Crystal	Symmetry	Functional	Magnetic moment [Bohr magnetons per atom]
BiHgO2I	Pnma	r2SCAN+rVV10	0.00
TlBiTe2 (thallium bismuth ditelluride)	R-3m	DFT (r2SCAN)	0.00
AgBiS2 (silver bismuth disulfide)	R-3m	r2SCANh	0.00
Ba7Sr	Im-3m	DFT (r2SCAN)	0.00
Zn4SI6	F-43m	r2SCAN+rVV10	0.00
copper molybdenum oxide (Cu3Mo4O12)	Im-3	DFT (PBEsol)	0.00
indium aluminum phosphide (InAlP2)	I-42d	DFT (r2SCAN)	0.00
KNaPb2Se3	Cc	r2SCAN+rVV10	0.00
AlF3 (aluminum trifluoride)	Im-3	DFT (r2SCAN)	0.00
Zr2N2ICl	R3m	r2SCAN+rVV10	0.00
O3N2H6S	R3	r2SCAN+D4	0.00
Co2NiBe5 intermetallic	P4/mmm	DFT (PBEsol)	0.00